Calculated properties

the study of adsorption in HSE06 (starting from r²SCAN+rVV10's structures) predicts that the (110) surface of chalcopyrite LiInSe2 in I-42d has a DFT-HSE06 adsorption energy of atomic carbon of 5.71 eV.